Computed values

| Formula | Symmetry | System | Functional | Remark | Result | experiment |
|---|---|---|---|---|---|---|
| Cu2HgSiS4 | Pmn21 | - | DFT (r2SCAN) | - | electronic permittivity 8.08; ionic permittivity 4.44; refractive index 2.84; birefringence 0.166; reflectance below the gap 0.230; electronic polarisability 25.8 Å³ per formula unit | - |
| ZnMo2O4 | Fd-3m | +0.75% uniaxial strain along [110] | PET-MAD-S 1.6 (machine-learned potential) | - | energy relative to the unstrained cell 0.100 meV/atom; uniaxial stress, positive in tension 0.347 GPa | - |
| BaSr(O2)2 | C2/m | electrons | HSE06+SOC | - | Seebeck coefficient at 300 K (doping 1e+18 per cm³) -489 μV/K; Seebeck coefficient at 300 K (doping 1e+19 per cm³) -293 μV/K; Seebeck coefficient at 300 K (doping 1e+20 per cm³) -119 μV/K; Seebeck coefficient at 300 K (doping 1e+21 per cm³) -72 μV/K | - |
| Tl3Tb5 | I4/mcm | - | DFT (r2SCAN) | - | electrons outside the atoms per formula unit 0.11 | - |
| half-Heusler PtTiSb | - | - | r2SCAN+rVV10 | - | largest atomic moment 0.85 μB; magnetisation 0.19 T; size of the spin polarisation at Fermi level 98 %; lead of parallel spins over the best other order 42.4 meV per magnetic atom | - |
| hexagonal WN(0001) deposited on monoclinic ScNbO4(110) | - | - | r2SCAN+rVV10 with HSE06 band edges | this method failed a lab check: a barrier's change between two metals on one substrate | electron barrier 0.78 eV; hole barrier 4.36 eV | - |
| ZrMnF6 | R-3 | - | r2SCAN+U | - | distance to the next valence band of its spin 0.01 eV | - |
| GaY2CaO | P4/mmm | - | DFT (r2SCAN) | - | bulk modulus 80 GPa | - |
| AgHS | Aem2 | sheet, 1 layer | PET-OMAD-S+D3(BJ) (machine-learned potential) | - | cleavage energy 0.51 J/m2 | - |
| CoCaSr3O6 | R-3c | - | hybrid DFT (HSE06) | - | calculated least direct gap 3.03 eV | - |
| ZnRh2Si | P4/mmm | - | DFT (r2SCAN) | - | resistivity times mean free path along worst axis 16.6 ×10⁻¹⁶ Ω m² | - |
| thortveitite-type In2Si2O7 | - | - | hybrid DFT (HSE06) | - | calculated band gap 4.75 eV | - |
| Ga3AuPt4Ca2 | P-4m2 | - | DFT (r2SCAN) | - | mean Bader basin volume (Ca) 13.4 Å³; mean Bader basin volume (Pt) 24.4 Å³; mean Bader basin volume (Au) 21.8 Å³; mean Bader basin volume (Ga) 14.4 Å³ | - |
| Sn2Pd2Mg(11-20) surface | P-3m1 | - | DFT (r2SCAN) | - | work function 4.28 eV | - |
| Fe2CaSi2 | I4/mmm | - | DFT (r2SCAN) | - | volume 15.8 Å³/atom | - |
| alpha′H-Ca2SiO4 | - | - | DFT (r2SCAN) | - | energy above hull 40 meV/atom; cohesive energy 6.17 eV/atom; density 3.15 g/cm³ | density = 2.97 g/cm³ (γ (shannonite)) |
| PdRuZr2 | P4/mmm | - | DFT (r2SCAN) | - | formation energy -0.64 eV/atom | - |
| cubic Cu(100) with a cubic HfN(100) overlayer | - | - | r2SCAN+rVV10 | - | work of separation 2.44 J/m²; shortest distance across 2.32 Å; contact potential -2.48 eV | - |
| Sc10Si3As3 | P-62m | - | DFT (r2SCAN) | - | shear modulus 70.8 GPa; Young's modulus 170 GPa; Poisson ratio 0.20; density 4.04 g/cm³; hydrostatic bulk modulus 93.1 GPa; universal anisotropy index 0.06 | - |
| Be3Ru | I4/mmm | - | DFT (r2SCAN) | - | density 5.69 g/cm³; energy above competing phases 47 meV/atom; cohesive energy 4.78 eV/atom; states at Fermi level 0.08 per eV per atom | - |
| Pb2Bi2Se5 | P-3m1 | electrons | r2SCAN+SOC | The undoped crystal's own electrons and holes change the coefficient by 10 μV/K or more up to 10¹⁹ per cm³ at 600 K and up to 10¹⁹ at 900 K, and the second set's often at heavier doping and lower temperature too. Those values, of which some even have their sign reversed, hang on the gap, and on giving electrons and holes the same relaxation time. r2SCAN usually makes a gap too narrow. HSE06 gives these bands a gap of 0.30 eV | Seebeck coefficient at 600 K (doping 1e+19 per cm³) -168 μV/K; Seebeck coefficient at 600 K (doping 1e+20 per cm³) -84 μV/K | - |
| K4Ru(NO2)6 | R-3 | holes | r2SCAN+SOC | The holes are so heavy that they may hop rather than move in bands, which the calculation assumes | highest power factor over relaxation time (300 K) 0.62 ×10¹⁰ W/(m K² s); highest power factor over relaxation time (600 K) 0.61 ×10¹⁰ W/(m K² s); highest power factor over relaxation time (900 K) 1.2 ×10¹⁰ W/(m K² s) | - |
| PdZnF6 | R-3 | Pd_Zn, in the growth that favours it most | r2SCAN with HSE06 band edges | further charges may be stable | formation energy with Fermi level in mid gap 0.06 eV | - |
| KPN2 | I-42d | - | DFT (r2SCAN) | - | electrons per atom (filled shells, K 3p) 6.0; band centre from the valence band top (filled shells, K 3p) -13.51 eV; electrons per atom (filled shells, P 3p) 1.5; band centre from the valence band top (filled shells, P 3p) -7.44 eV; electrons per atom (filled shells, N 2p) 4.5; band centre from the valence band top (filled shells, N 2p) -3.46 eV | - |
| UY2Na3S6 | C2/m | - | DFT (r2SCAN) | - | hole mass (along b) 11 m_e; hole mass (along a) 13 m_e | - |
| a-Si0.93Zr0.07O2 | - | - | r2SCAN+rVV10 | a learned potential made the glass | electronic dielectric constant 2.28; static dielectric constant 4.36 | - |
| Gd0.25Sc0.75AlO3 | Pnma | random alloy | DFT (r2SCAN) | - | formation energy -3.55 eV/atom | - |
| Mn2SnS6 | P-3m1 | - | r2SCAN+rVV10 | doubtful: the gap is so narrow that the bands may be inverted | mean electron effective mass 0.39 m_e | - |
| Ti8Li5O16 | P-42m | wavelength: 555, thickness: 200 | DFT (r2SCAN) | - | redness a* -3; yellowness b* 17; chroma C* 17; share of sunlight that a flat surface absorbs 58 %; width of the hyperbolic range of photon energy 0.74 eV | - |
| F-43m TiCoSb(110) on P-4m2 AlInP2(100) [zincblende (110)] | - | - | r2SCAN+rVV10 with HSE06 band edges | - | valence offset (film less substrate) 0.93 eV; conduction offset (film less substrate) 0.15 eV | - |
| Sn3La10Sb3 | P-62m | - | DFT (r2SCAN) | - | electrons per atom (filled shells, Sn 5p) 3.0; band centre from the Fermi level (filled shells, Sn 5p) -1.58 eV; electrons per atom (filled shells, Sb 5s) 1.5; band centre from the Fermi level (filled shells, Sb 5s) -9.31 eV; electrons per atom (filled shells, Sb 5p) 3.6; band centre from the Fermi level (filled shells, Sb 5p) -2.61 eV | - |
| Cu4Mg7InAl4Se16 | P-4 | - | DFT (r2SCAN) | - | net magnetic moment 0.00 μB/atom | - |